monoclinic Cs2NaInI4 (space group #10) was studied in r²SCAN+rVV10, where its volume of the unit cell (8 atoms) equals 368.2 Å³. tetragonal V2CO (space group #123) was studied in r²SCAN-L (remark: not the ground state; doubtful), where its volume of the unit cell equals 37.52 Å³ and its number of atoms in the cell equals 4. Within LDA, tetragonal RbNaPb2Cl6 (space group #123) is found to have a volume of the unit cell of 332.1 Å³, a number of formula units Z of 1 and a volume per atom of 33.21 Å³. orthorhombic zirconium oxide (space group #29) was studied in HSE06, where its volume of the unit cell (12 atoms) equals 135.6 Å³ and its volume per atom equals 11.30 Å³. Within PBEsol, monoclinic Cu3In2AlO6 (space group #12) is found to have a volume of the unit cell (Z = 2) of 297.1 Å³. Within r²SCAN+SOC, rhombohedral ordered Cd0.6Hg0.4S0.2Se0.8 (space group #160) is found to have a volume of the unit cell (hexagonal axes) of 848.1 Å³ and a number of atoms in the cell of 30. Within HSE06, tetragonal SrNbNO2 (space group #123) is found to have a volume of the unit cell (Z = 1) of 65.23 Å³ and a volume per atom of 13.05 Å³. Within PBEsol, C15 ZrFe2 is found to have a volume of the unit cell (24 atoms) of 331.1 Å³ and a volume per atom of 13.80 Å³. Within LDA, cubic TiMnCoSn (space group #216) is found to have a volume of the unit cell of 208.8 Å³, a number of atoms in the cell of 16 and a volume per atom of 13.05 Å³. hexagonal ScAgSn (space group #186) was studied in PBEsol, where its volume of the unit cell (6 atoms) equals 124.8 Å³. monoclinic Pd8Al2Sb (space group #12) was studied in r2SCAN, where its volume of the unit cell equals 337.5 Å³ and its number of formula units Z equals 2. Within PBEsol+D3(BJ), rhombohedral NaAgBr2 (space group #166) is found to have a volume of the unit cell (hexagonal axes) of 278.0 Å³ and a number of formula units Z of 3. Within LDA, zinc-blende ZnSe is found to have a volume of the unit cell (Z = 4) of 171.8 Å³ and a volume per atom of 21.47 Å³. Within PBE, monoclinic CuAg2TeS3Br (space group #8) is found to have a volume of the unit cell of 391.1 Å³, a number of formula units Z of 2 and a volume per atom of 24.44 Å³. monoclinic NiAgZn4 (space group #12) was studied in PBEsol, where its volume of the unit cell equals 161.9 Å³, its number of formula units Z equals 2 and its volume per atom equals 13.49 Å³. Within r2SCAN, ScHfRh6 (space group P4/mmm) is found to have a volume of the unit cell (8 atoms) of 119.4 Å³. Within r2SCAN, monoclinic Ti5C4O (space group #12) is found to have a volume of the unit cell of 201.2 Å³ and a number of formula units Z of 2. tetragonal Ti2Nb3Ru5 (space group #123) was studied in PET-MAD-S 1.6 (machine-learned potential), where its volume of the unit cell (10 atoms) equals 154.5 Å³. Within r2SCAN, T2 phase W5SiB2 is found to have a volume of the unit cell of 403.2 Å³ and a number of atoms in the cell of 32. Within PET-OMat-S+D3(BJ) (machine-learned potential), tetragonal aluminium tantalate (space group #115) is found to have a volume of the unit cell of 59.56 Å³ and a number of formula units Z of 1. Within PBE+U, KNaNiF4 (space group P4/mmm) is found to have a volume of the unit cell (14 atoms) of 203.6 Å³. Within r2SCAN, L12 CrPt3 (space group Pm-3m) is found to have a volume of the unit cell of 59.12 Å³, a number of formula units Z of 1 and a volume per atom of 14.78 Å³. Within r²SCAN+U+rVV10, triclinic NiMn12Cl21F5 (space group #1) is found to have a volume of the unit cell of 847.9 Å³ and a number of formula units Z of 1. M'-type yttrium tantalate was studied in PBE, where its volume of the unit cell equals 150.1 Å³ and its number of atoms in the cell equals 12.